Simulation summary

Crystal  Space group  Functional  Magnetic moment [μB/atom]
monoclinic RhCu₂Ac₃O₉  C2/m, monoclinic  r2SCAN  0.0
hexagonal Ir₁₉Ca₅P₁₂  P6̄2m, hexagonal  r2SCAN  0.0
orthorhombic chromium(II) iodide (CrI₂)  Cmc2₁, orthorhombic  B1WC  1.3
orthorhombic NiMg₂CaSe₄  Fmmm, orthorhombic  r2SCAN  0.0